{"formula": "LiCoTiBr₆", "sg": "C2", "xc": "r2SCAN+U", "conventional cell volume (Z = 2) [Å³]": 485.5}
{"formula": "Hf₂Zr₃Se₁₀", "sg": "C2/m", "xc": "DFT-PBE", "unit cell volume [Å³]": 668.8, "number of atoms in the cell": 30}
{"formula": "Pd₅TlSb", "sg": "P4/mmm", "xc": "DFT-r2SCAN", "unit cell volume (7 atoms) [Å³]": 123.8, "volume per atom [Å³]": 17.68}
{"formula": "ThCr2Si2-type BaRu₂As₂", "sg": "I4/mmm", "xc": "SCAN", "cell volume V [Å³]": 213.6, "number of atoms in the cell": 10, "volume per atom [Å³]": 21.36}
{"formula": "CoPd₂Ge₄", "sg": "C2/m", "xc": "MACE-MPA-0 (machine-learned potential)", "cell volume V (14 atoms) [Å³]": 227.3}
{"formula": "B2 nickel monoaluminide", "sg": "Pm-3m", "xc": "PET-OMAD-S (machine-learned potential)", "cell volume V (Z = 1) [Å³]": 23.47}
{"formula": "TaW", "sg": "Pm-3m", "xc": "DFT-r2SCAN", "unit cell volume (2 atoms) [Å³]": 33.60}
{"formula": "InLi₃O₂", "sg": "Cmme", "xc": "DFT-PBEsol", "unit-cell volume (24 atoms) [Å³]": 331.9}